First-principles data

Crystal, Symmetry, System, Functional, Remark, Result
triclinic Ag₂VO₆As, "P-1, No. 2", Mo substitutional on vanadium, r2SCAN with HSE06 band edges, further charges may be stable, "no-phonon line energy for hole trapping by the defect in charge state 0 1.97 eV; relaxation energy E_rel (hole capture, initial charge 0) 0.64 eV; ⟨ħω⟩ (h⁺ capture, initial q = 0) 70 meV; peak emission energy E_em for hole capture at charge 0 (if radiative) 1.33 eV; PL FWHM (300 K, hole capture, initial charge 0) 0.53 eV"
orthorhombic BaSi₆ON₈, "Imm2, No. 44", conduction-band electrons, r2SCAN + spin-orbit coupling, -, "Seebeck coefficient (1e+18 cm⁻³ doping, 300 K) -590 μV/K; Seebeck coefficient (1e+19 cm⁻³ doping, 300 K) -394 μV/K; Seebeck coefficient (1e+20 cm⁻³ doping, 300 K) -214 μV/K; Seebeck coefficient (1e+21 cm⁻³ doping, 300 K) -97 μV/K"
orthorhombic Mn₅SiC, "Cmcm, No. 63", -, r2SCAN, -, d(log moment)/d(log volume) 1.45; incompressibility K 132 GPa
triclinic SnCr₂KO₈, "P1, No. 1", -, r2SCAN+U, -, principal EFG component V_zz at the K site -0.55 ×10²¹ V/m²; quadrupole asymmetry parameter for potassium 0.47; magnitude of the K quadrupole coupling constant 0.795 MHz; max. NQR freq. (K) 0.412 MHz; principal EFG component V_zz at the Sn site 2.67 ×10²¹ V/m²; quadrupole asymmetry parameter for tin 0.67
orthorhombic CoCr₃V₄, "Pmmm, No. 47", -, r2SCAN, -, principal EFG component V_zz at the Co site 4.19 ×10²¹ V/m²; quadrupole asymmetry parameter for cobalt 0.17; magnitude of the Co quadrupole coupling constant 42.6 MHz; max. NQR freq. (Co) 9.10 MHz
tetragonal Ga₄AgIr₃La₂, "P-4m2, No. 115", -, r2SCAN, -, spectral width of the hyperbolic regime 0.00 eV; absorptive part ε_2 of the interband dielectric function averaged from 800 to 2500 nm 37
α-AlCuCl₄, -, Cu vacancy, r2SCAN with HSE06 band edges, further charges may be stable, number of unpaired electrons (q = 0) 1; number of unpaired electrons (q = -1) 0.00
orthorhombic TiTeSe₄, "Imma, No. 74", conduction-band electrons, r2SCAN + spin-orbit coupling, "The undoped crystal's own electrons and holes change the coefficient by 10 μV/K or more up to 10¹⁸ per cm³ at 300 K, up to 10²⁰ at 600 K and up to 10²⁰ at 900 K, and the second set's often at heavier doping and lower temperature too. Those values, of which some even have their sign reversed, hang on the gap, and on giving electrons and holes the same relaxation time. r2SCAN usually makes a gap too narrow. HSE06 gives these bands a gap of 0.45 eV", "Seebeck coefficient (1e+18 cm⁻³ doping, 300 K) -332 μV/K; Seebeck coefficient (1e+19 cm⁻³ doping, 300 K) -336 μV/K; Seebeck coefficient (1e+20 cm⁻³ doping, 300 K) -171 μV/K; Seebeck coefficient (1e+21 cm⁻³ doping, 300 K) -71 μV/K"
monoclinic InSc₂Rb₃S₆, "C2/m, No. 12", -, r2SCAN+rVV10 shifted to the HSE06 gap, -, RI (long-wavelength limit) 2.28; clamped-ion dielectric permittivity ε(∞) 5.19; real part of the complex refractive index at 589 nm 2.42; Δn (long-wavelength limit) 0.134; 589 nm birefringence 0.192; ν_d 11
hexagonal perovskite NiBaO₃, -, -, PBEsol, without LO-TO splitting, highest phonon wavenumber at q = 0 (without LO–TO splitting) 642 cm^-1
wurtzite GaN, P63mc, Be on Ga's site next to interstitial F, r2SCAN, Be_Ga–F_i(+1) can rearrange into a lower defect; Be_Ga–F_i can rearrange into a lower defect, (+/0) charge transition level above the VBM -0.34 eV
orthorhombic CaGe₂O₅, "Pbam, No. 55", "Ca vacancy, under the most favorable growth conditions for the defect", r2SCAN with HSE06 band edges, -, charge-state +3 formation energy (E_F at the VB maximum) 0.87 eV; charge-state +2 formation energy (E_F at the VB maximum) 2.08 eV; charge-state +1 formation energy (E_F at the VB maximum) 3.45 eV; charge-state 0 formation energy (E_F at the VB maximum) 5.10 eV; charge-state -1 formation energy (E_F at the VB maximum) 6.16 eV
cubic IrSrCsH₆, "F-43m, No. 216", -, rev-vdW-DF2, without LO-TO splitting, highest phonon wavenumber at q = 0 (without LO–TO splitting) 1946 cm^-1
tetragonal MgBaO₂, "P4/nmm, No. 129", Al substitutional on Mg, r2SCAN with HSE06 band edges, -, (+/0) charge transition level above the VBM 4.17 eV; (+/0) charge transition level below the CBM 0.02 eV
Ca2LaAu2, P4/mbm, -, r2SCAN, -, luminous transmittance T_lum for a 10 nm thin film 38 %; spectral width of the hyperbolic regime 0.00 eV; absorptive part ε_2 of the interband dielectric function averaged from 800 to 2500 nm 38
TlCrSnS4, Pm, -, r2SCAN+rVV10, -, total magnetic moment per atom 0.00 μB/atom
orthorhombic Al₂In₂NP₃, "Pmm2, No. 25", "uniaxial strain ∥ [010]: +3%, transverse dimensions constant", r2SCAN, -, lowest optical phonon frequency at Γ (imaginary shown as negative) 72.84 cm^-1
monoclinic KNaO₄, "P2/c, No. 13", -, r2SCAN, -, average QTAIM charge of K 0.87 e; average QTAIM charge of Na 0.91 e; average QTAIM charge of O -0.44 e
MgMo6S8, R-3, -, r2SCAN, -, real part of the dielectric function at 633 nm 19; imaginary relative permittivity (2nk) at 633 nm 15
monoclinic RuPS, "P2₁/c, No. 14", -, HSE06, -, computed E_g 1.24 eV
BaTeS3, Pna21, -, r2SCAN+rVV10, -, VBM-referenced center of mass of the occupied S 3p partial DOS -2.07 eV
tetragonal Cd₄TeSe₂S, "I-42m, No. 121", -, G0W0@r2SCAN, -, computed E_g^QP (G₀W₀) 1.77 eV
Ca2FeRhSn4, Amm2, -, r2SCAN + spin-orbit coupling, -, magnetocrystalline anisotropy K 0.16 MJ/m³; E_MCA 0.18 meV per magnetic atom; magnetic polarization J (spin only) 0.15 T
TlBiZnCl6, P-31c, -, r2SCAN+rVV10, -, principal EFG component V_zz at the Tl site -2.32 ×10²¹ V/m²; quadrupole asymmetry parameter for thallium 0.00; principal EFG component V_zz at the Bi site 3.32 ×10²¹ V/m²; quadrupole asymmetry parameter for bismuth 0.00; magnitude of the Bi quadrupole coupling constant 33.9 MHz; max. NQR freq. (Bi) 5.65 MHz